Simulation summary

| Crystal | Symmetry | Case | Functional | Remark | Result |
|---|---|---|---|---|---|
| strontium calcium copper oxide (SrCaCuO3) | Imm2 | - | DFT (r2SCAN) | - | gap slope with pressure 0.7 meV/GPa; calculated gap slope with log volume -0.08 eV; calculated least direct gap slope with log volume -0.18 eV; log moment slope with log volume 0.15; hydrostatic bulk modulus 112 GPa |
| NNi2Si2Sr | I4/mmm | +3% uniaxial strain along [100], other dimensions held | DFT (PBEsol) | without LO-TO splitting | top optical phonon 917 cm-1 |